HISS predicts that Cs2BaGe4 (R3m) has a calculated HISS band gap of 1.93 eV and a calculated smallest vertical gap relative to the band gap E$_{g}$, both from HISS of 0.00 eV.